First-principles data

1. Tb₂Tl (Pmmn, #59): r²SCAN density 10.25 g/cm³, energy above competing phases 12 meV/atom, states at Fermi level 0.45 per eV per atom
2. LaLuTe₃ (Pnma, #62): r2SCAN+rVV10 density 6.98 g/cm³, energy above competing phases 11 meV/atom, cohesive energy 4.98 eV/atom
3. Nb₃VS₁₀ (Pm, #6): r²SCAN density 2.720 g/cm³, mean distance to the nearest neighbour 2.221 Å, lattice constant a 6.147 Å, lattice constant b 4.493 Å, lattice constant c 14.38 Å, β of the conventional cell 90.11 °
4. NaSrBi₂ (C2/m, #12), ISPIN = 1: r²SCAN density 5.82 g/cm³, cohesive energy 2.45 eV/atom, states at Fermi level 0.29 per eV per atom
5. Cr₂CuB₂ (I-4m2, #119): r²SCAN density 6.89 g/cm³, energy above competing phases 73 meV/atom, cohesive energy 4.92 eV/atom, states at Fermi level 0.29 per eV per atom
6. Zr₄In₃C₆ (P6₃/mmc, #194): r²SCAN density 6.91 g/cm³, energy above competing phases 473 meV/atom, cohesive energy 5.96 eV/atom, states at Fermi level 0.10 per eV per atom
7. SeS2 (C2): r2SCAN+rVV10 density 3.12 g/cm³, cohesive energy 2.90 eV/atom
8. Sr₃Ni₄As₄ (Immm, #71): r²SCAN density 6.21 g/cm³, energy above competing phases 42 meV/atom, cohesive energy 4.01 eV/atom, states at Fermi level 0.61 per eV per atom
9. Ba3BN3 (Pmma): r²SCAN density 5.23 g/cm³, cohesive energy 4.82 eV/atom
10. Na₄Ge₂Se₅ (P-1, #2): r2SCAN+rVV10 density 3.88 g/cm³, energy above competing phases -33 meV/atom, cohesive energy 3.33 eV/atom [experiment: Na4Ge2Se5 (monoclinic): density = 3.75 g/cm³ (directly measured density)]
11. HoNi₄In (Cmmm, #65): r²SCAN density 9.59 g/cm³, energy above competing phases 75 meV/atom, states at Fermi level 0.62 per eV per atom
12. Tl₄TiO₄ (P-1, #2): r2SCAN+rVV10 density 8.72 g/cm³, energy above competing phases 6 meV/atom, cohesive energy 4.47 eV/atom
13. a-Al₀.₆Hf₀.₂₆Sr₀.₁₄O₁.₅₆: r2SCAN+rVV10 (remark: a learned potential made the glass) density 5.216 g/cm³, Young's modulus 126.347 GPa, mean coordination of the cations 5.284, mean bond length 2.044 Å, formation energy -3.382 eV/atom
14. NbCu₈ (I4/mmm, #139): r²SCAN density 8.974 g/cm³, mean distance to the nearest neighbour 2.538 Å, lattice constant a 7.875 Å, lattice constant c 3.588 Å, mean distance from the Cu site to its 12 nearest neighbours 2.592 Å
15. Pd₅Sn (Cmme, #67): r²SCAN density 11.50 g/cm³, energy above competing phases -3 meV/atom, cohesive energy 4.30 eV/atom, states at Fermi level 0.48 per eV per atom
16. PbLaNaSeTe₂ (Cmcm, #63): r²SCAN density 6.127 g/cm³, mean distance to the nearest neighbour 2.953 Å, lattice constant a 4.663 Å, lattice constant b 14.53 Å, lattice constant c 11.26 Å, mean distance from the Na site to its 4 nearest neighbours 2.851 Å
17. Sc₂Co₂₁B₆ (Fm-3m, #225): r²SCAN density 7.92 g/cm³, cohesive energy 5.15 eV/atom, states at Fermi level 0.83 per eV per atom
18. Y₂Bi₂O₇ (P2₁, #4): r²SCAN density 7.34 g/cm³, energy above competing phases 76 meV/atom, cohesive energy 5.29 eV/atom
19. Sr2YIn3 (Cmmm): r²SCAN density 5.46 g/cm³
20. PbHfS3 (R3c): r²SCAN density 6.68 g/cm³, cohesive energy 4.90 eV/atom [experiment: PbHfS3 (orthorhombic, Pnma): density = 6.84 g/cm³ (X-ray density)]
21. a-Hf₀.₅₃La₀.₁₉Y₀.₁₉Si₀.₀₉O₁.₈₁: r2SCAN+rVV10 (remark: a learned potential made the glass) density 7.453 g/cm³, Young's modulus 119.290 GPa, mean coordination of the cations 6.312, mean bond length 2.213 Å, formation energy -3.716 eV/atom
22. a-Si₀.₆₃Ca₀.₃₇O₁.₆₃: r2SCAN+rVV10 (remark: a learned potential made the glass) density 2.70 g/cm³
23. CsTlPdSe₂ (Imm2, #44): HSE density 6.367 g/cm³, mean distance to the nearest neighbour 2.833 Å, lattice constant a 3.813 Å, lattice constant b 8.206 Å, lattice constant c 10.03 Å, mean distance from the Tl site to its 17 nearest neighbours 4.006 Å
24. TiCo3B (P4/mbm): r²SCAN density 7.52 g/cm³, energy above competing phases 37 meV/atom, cohesive energy 5.39 eV/atom, states at Fermi level 0.56 per eV per atom
25. V₆MoCr (Cmmm, #65): r²SCAN density 7.03 g/cm³
26. ordered Ba₀.₅Sr₁.₅PdO₂F₂ (P4mm, #99): r²SCAN density 5.76 g/cm³
27. a-B₀.₄₉Si₀.₃Al₀.₂₁O₁.₆₅: r2SCAN+rVV10 (remark: a learned potential made the glass) density 2.102 g/cm³, Young's modulus 49.759 GPa, mean coordination of the cations 3.556, mean bond length 1.550 Å, formation energy -2.785 eV/atom
28. Co₃Cu₃H₂ (P-3m1, #164): r²SCAN density 8.55 g/cm³, energy above competing phases 94 meV/atom, cohesive energy 3.72 eV/atom, states at Fermi level 0.40 per eV per atom
29. Cu₅Ir (Cmmm, #65): GGA-PBEsol density 11.87 g/cm³, mean distance to the nearest neighbour 2.516 Å, lattice constant a 3.696 Å, lattice constant b 10.61 Å, lattice constant c 3.638 Å, mean distance from the Cu site to its 8 nearest neighbours 2.543 Å
30. Bi4O4S3 (Amm2): r²SCAN density 8.03 g/cm³, energy above competing phases 72 meV/atom, cohesive energy 3.59 eV/atom
31. a-Ge₀.₇₂Si₀.₁₅Bi₀.₁₃O₁.₉₃₅: r2SCAN+rVV10 (remark: a learned potential made the glass; the cells have voids) density 4.04 g/cm³
32. HfMo₂O₈ (C2/c, #15): r2SCAN+rVV10 density 6.61 g/cm³, cohesive energy 6.30 eV/atom